Task: estimate the HSEsol result for β-pyrochlore RbOs2O6.
Answer: Os spin magnetic moment ms 1.15 μ_B